We ran GGA-PBEsol on SnZrPb2O6 (space group P4mm, No. 99) and found that its cell volume (Z = 1) is 140.8 Å³ and its volume per atom is 14.08 Å³.

When RuZrSn2O6 (space group R3m, No. 160) is calculated with GGA-PBE, the volume of the unit cell (hexagonal axes, Z = 3) is 415.0 Å³ and the volume per atom is 13.83 Å³.

When LiRb2PO4 (space group Cmc21, No. 36) is calculated with r²SCAN, the unit-cell volume (Z = 4) is 498.2 Å³.

We ran GGA-PBE on PdCuLa2O2 (space group R3m, No. 160) and found that its cell volume (hexagonal axes, 18 atoms) is 344.9 Å³.

When TcWNa2O6 (space group P-1, No. 2) is calculated with r²SCAN+U, the conventional cell volume is 112.8 Å³, the number of formula units Z is 1 and the volume per atom is 11.28 Å³.

When Cu3BiS3 (space group R3c, No. 161) is calculated with r²SCAN, the unit-cell volume (hexagonal axes, Z = 6) is 806.4 Å³.

When PuNaK2Br6 (space group P21/c, No. 14) is calculated with r²SCAN+U, the cell volume is 682.4 Å³ and the number of atoms in the cell is 20.

We ran rVV10 on SnGe3Se4 (space group Cm, No. 8) and found that its unit cell volume is 483.2 Å³ and its number of formula units Z is 2.

When Sc2AuGa3 (space group P3m1) is calculated with r²SCAN, the cell volume (Z = 1) is 109.7 Å³ and the volume per atom is 18.28 Å³.

When WNbSe5 (space group P21/m, No. 11) is calculated with r²SCAN+rVV10, the unit cell volume (Z = 2) is 308.3 Å³.

When AlGa3Sb4 (space group R3m, No. 160) is calculated with WC, the cell volume V (hexagonal axes) is 702.6 Å³ and the number of formula units Z is 3.

We ran GGA-PBEsol on Al2Ga3PAs4 (space group Cm, No. 8) and found that its volume of the conventional unit cell is 451.6 Å³ and its number of formula units Z is 2.

When GaAgCa (space group Pnma, No. 62) is calculated with r²SCAN, the cell volume V (Z = 4) is 262.6 Å³.

We ran PET-OMat-S (machine-learned potential) on rock-salt ZnO (space group Fm-3m) and found that its unit-cell volume is 81.77 Å³, its number of formula units Z is 4 and its volume per atom is 10.22 Å³.

When Li2BeSiO4 (space group I-42m) is calculated with r²SCAN+rVV10, the cell volume V is 136.6 Å³ and the number of atoms in the cell is 16.

We ran r²SCAN+rVV10 on InScYb2O (space group P4/mmm, No. 123) and found that its unit cell volume (5 atoms) is 99.50 Å³.

We ran PET-MAD-S 1.6 (machine-learned potential) on Sn2TaTi3 (space group P-3m1, No. 164) and found that its cell volume is 108.4 Å³ and its number of formula units Z is 1.

We ran EAM (force field) on Cu2NiAg (space group R-3m, No. 166) and found that its cell volume (hexagonal axes, Z = 3) is 160.3 Å³.

We ran MS-PBEl on Ru2CuAl (space group P4/mmm) and found that its unit cell volume is 51.52 Å³ and its number of formula units Z is 1.

When CaBa4O5 (space group I4/m, No. 87) is calculated with GGA-PBEsol, the unit cell volume is 384.4 Å³ and the number of formula units Z is 2.

When ZnVZr (space group P4/nmm, No. 129) is calculated with r²SCAN, the volume of the unit cell is 100.6 Å³, the number of atoms in the cell is 6 and the volume per atom is 16.77 Å³.

When InAu3Sc4 (space group R-3m, No. 166) is calculated with SOGGA, the volume of the conventional unit cell (hexagonal axes, Z = 3) is 466.1 Å³.

When AlScN2 (space group P2/m, No. 10) is calculated with LDA, the cell volume V is 115.2 Å³, the number of formula units Z is 3 and the volume per atom is 9.600 Å³.

We ran HSE06+D3 on K2GeF6 (space group P-3m1) and found that its volume of the conventional unit cell (Z = 1) is 125.0 Å³.